* Ba6Fe3Ge5Te5 in R-3m: PBE magnetic moment 5.66 μB/formula unit
* Ru2SiO6 in P21: r2SCAN magnetic moment 0.00 μB/formula unit
* lithium nickel tin oxide (LiNiSnO4) in Imma: r2SCANh (remark: the magnetic order is undecided) magnetic moment 1.00 μB/formula unit
* GaSI in Pca21: HSE06+D3 magnetic moment 0.00 μB/formula unit
* Mn2CoNi in P4/mmm: PBEsol magnetic moment 8.65 μB/formula unit
* sodium calcium cobalt oxide (NaCa2Co3O6) in Fmmm: PBE+U magnetic moment 0.00 μB/formula unit
* scandium nickel rhodium silicide (Sc6Ni8Rh8Si7) in Fm-3m: r2SCAN magnetic moment 0.00 μB/formula unit
* Zr2Fe3Ni in R-3m: r2SCAN (remark: not the ground state) magnetic moment 5.54 μB/formula unit
* La8PdTa6MoO32 in P1: r2SCANh magnetic moment 0.00 μB/formula unit
* copper manganese oxide (CuMnO2) in P-1: SCAN magnetic moment 0.00 μB/formula unit
* Sc-Fe-Pb compound Sc6Fe2Pb in Immm: PBEsol magnetic moment 0.00 μB/formula unit
* Li4BO2I3 in C2: PBE magnetic moment 0.00 μB/formula unit